Calculated properties

Zn3InAlO6 (R3m) was studied in r²SCAN, where its energy spacing of the two uppermost valence bands equals 0.00 eV.
Within r²SCAN, tetragonal BaCaSn (P4/nmm) is found to have an energy spacing of the two uppermost valence bands of 0.00 eV.
Within r²SCAN, monoclinic CaAg2SnF8 (P2/m) is found to have an energy spacing of the two uppermost valence bands of 0.01 eV.
Within r²SCAN+rVV10, C3H4N6O4 (Pna21) is found to have an energy spacing of the two uppermost valence bands of 0.00 eV.
hexagonal K6Na3GaP4 (P6_3/mmc) was studied in r²SCAN+rVV10, where its energy spacing of the two uppermost valence bands equals 0.01 eV.
Within r²SCAN+rVV10, monoclinic Hg2Sb3Br (C2/c) is found to have an energy spacing of the two uppermost valence bands of 0.10 eV.
orthorhombic Ba4OS3 (Pmm2) was studied in r²SCAN+rVV10, where its energy spacing of the two uppermost valence bands equals 0.00 eV.
Within r²SCAN+rVV10, cubic Fr2LuAgBr6 (Fm-3m) is found to have an energy spacing of the two uppermost valence bands of 0.00 eV.
orthorhombic Tl3At2Br (Immm) was studied in r²SCAN+rVV10, where its energy spacing of the two uppermost valence bands equals 0.38 eV.
monoclinic C3H8BrNPd (P2_1/c) was studied in r²SCAN+rVV10, where its energy spacing of the two uppermost valence bands equals 0.00 eV.
monoclinic BaTe4O9 (C2/c) was studied in r²SCAN, where its energy spacing of the two uppermost valence bands equals 0.00 eV.
Within r²SCAN, triclinic PON (P1) is found to have an energy spacing of the two uppermost valence bands of 0.12 eV.
orthorhombic CaWO4 (Cmc2_1) was studied in r²SCAN, where its energy spacing of the two uppermost valence bands equals 0.00 eV.
Within r²SCAN+rVV10, rhombohedral HfZr3Se8 (R-3m) is found to have an energy spacing of the two uppermost valence bands of 0.00 eV.
rhombohedral RbSc(SeO3)(SeO4) (R-3m) was studied in r²SCAN, where its energy spacing of the two uppermost valence bands equals 0.01 eV.
triclinic Bi4O5F2 (P-1) was studied in r²SCAN, where its energy spacing of the two uppermost valence bands equals 0.89 eV.
monoclinic CdV2O6 (C2/m) was studied in r²SCAN, where its energy spacing of the two uppermost valence bands equals 0.05 eV.
Within r²SCAN+rVV10, C12H6N4 (C2/c) is found to have an energy spacing of the two uppermost valence bands of 0.26 eV.
cubic ZrRhAs (F-43m) was studied in r²SCAN, where its energy spacing of the two uppermost valence bands equals 0.00 eV.
Within r²SCAN+rVV10, C16H13BrOS (Cc) is found to have an energy spacing of the two uppermost valence bands of 0.16 eV.
Within r²SCAN, Th(SO4)(TeO3) (P21/c) is found to have an energy spacing of the two uppermost valence bands of 0.00 eV.
Within r²SCAN, orthorhombic BaSrGa4O8 (Imm2) is found to have an energy spacing of the two uppermost valence bands of 0.00 eV.
orthorhombic Ba3OTe2 (Pnma) was studied in r²SCAN+rVV10, where its energy spacing of the two uppermost valence bands equals 0.00 eV.
C11H10O3N2S (Cm) was studied in r²SCAN+rVV10, where its energy spacing of the two uppermost valence bands equals 0.28 eV.
Within r²SCAN+rVV10, monoclinic Tl4ScCl7 (C2/m) is found to have an energy spacing of the two uppermost valence bands of 0.19 eV.
Within r²SCAN, monoclinic NaLiSnO3 (C2/m) is found to have an energy spacing of the two uppermost valence bands of 0.00 eV.
K2HoBiS4 (P2/m) was studied in r²SCAN+rVV10, where its energy spacing of the two uppermost valence bands equals 0.53 eV.
Within r²SCAN, cubic Pt2Sc2O7 (Fd-3m) is found to have an energy spacing of the two uppermost valence bands of 0.00 eV.
Within r²SCAN+rVV10, C7H13N5 (P-1) is found to have an energy spacing of the two uppermost valence bands of 0.03 eV.
Within r²SCAN+rVV10, Cs2K3AuP2 (P63/mmc) is found to have an energy spacing of the two uppermost valence bands of 0.04 eV.
Na2Si3O7 (C2/c) was studied in r²SCAN, where its energy spacing of the two uppermost valence bands equals 0.00 eV.
Within r²SCAN+rVV10, Ca4As3 (Pbam) is found to have an energy spacing of the two uppermost valence bands of 0.11 eV.